Cu2Mn4Te5 [C2]
functional: DFT (r2SCAN)
unit cell volume (22 atoms): 606.1 Å³

FeNiP6 [C2/m, #12]
functional: DFT (r2SCAN)
unit cell volume: 462.1 Å³
number of formula units Z: 4
volume per atom: 14.44 Å³

pilsenite (Bi4Te3) [R-3m, #166]
functional: rVV10
volume of the conventional unit cell (hexagonal axes, Z = 3): 762.5 Å³
volume per atom: 36.31 Å³

In2Ga2SSe3 [Pm, #6]
functional: PET-MAD-S 1.6+D3(BJ) (machine-learned potential)
volume of the unit cell (8 atoms): 208.0 Å³
volume per atom: 26.00 Å³

RhAu3Sn4 [P-3m1]
functional: r2SCAN+rVV10
unit-cell volume (Z = 1): 171.0 Å³
volume per atom: 21.38 Å³

CdGaBiTe [R3m, #160]
functional: DFT-PBEsol
cell volume (hexagonal axes, 12 atoms): 395.2 Å³
volume per atom: 32.93 Å³

Rb2SnF6 [P-3m1]
functional: DFT-PBE
volume of the unit cell (Z = 1): 163.9 Å³
volume per atom: 18.22 Å³

Cu2ZnSiSe4 [I-4, #82]
functional: DFT-PBEsol
unit-cell volume (16 atoms): 331.7 Å³
volume per atom: 20.73 Å³

PtGeS [Pca21, #29]
functional: DFT (r2SCAN)
cell volume: 205.3 Å³
number of atoms in the cell: 12

Ti2Ta3B6 [Cmmm, #65]
functional: DFT (r2SCAN)
volume of the unit cell: 227.5 Å³
number of atoms in the cell: 22

MnCd3Se4 [P-42m, #111]
functional: hybrid DFT (HSE06)
volume of the conventional unit cell: 225.7 Å³
number of atoms in the cell: 8

Zr2Ni4ZnAl [P-3m1, #164]
functional: DFT-PBEsol
unit cell volume: 113.1 Å³
number of formula units Z: 1
volume per atom: 14.14 Å³

HfSi [Fm-3m, #225]
functional: PET-OMAD-S (machine-learned potential)
unit cell volume (8 atoms): 148.3 Å³
volume per atom: 18.54 Å³

AgCuPdO4 [Imma, #74]
functional: DFT (r2SCAN)
volume of the conventional unit cell: 330.7 Å³
number of atoms in the cell: 28

GaAs
functional: GFN1-xTB (tight binding)
volume of the unit cell: 192.8 Å³
number of formula units Z: 4

Pt2B [Pnnm, #58]
functional: DFT-PBEsol
cell volume V: 77.22 Å³
number of formula units Z: 2

Al2Nb [Fddd]
functional: DFT-PBEsol
unit cell volume: 806.9 Å³
number of formula units Z: 16

TiRhAl5 [P4/mmm, #123]
functional: DFT-PBEsol
cell volume V: 111.1 Å³
number of formula units Z: 1

Co8Fe4GaSi3 [Pm-3m, #221]
functional: DFT-PBEsol
unit cell volume (Z = 1): 172.9 Å³

B2 CsF
functional: MACE-MPA-0 (machine-learned potential)
unit-cell volume: 50.30 Å³
number of atoms in the cell: 2

CaCdBrF3 [R3m]
functional: DFT (r2SCAN)
unit cell volume (hexagonal axes, Z = 3): 313.2 Å³
volume per atom: 17.40 Å³

Zn2Cd3Se3Te2 [R3m, #160]
functional: DFT (r2SCAN)
volume of the unit cell (hexagonal axes): 861.9 Å³
number of formula units Z: 3

HgZnSe2 [C2/m, #12]
functional: r2SCAN+D3(BJ)
unit cell volume (16 atoms): 346.8 Å³
volume per atom: 21.68 Å³

Li4Au3Cu3Ge2 [Cm]
functional: DFT-PBE
unit cell volume (Z = 2): 402.8 Å³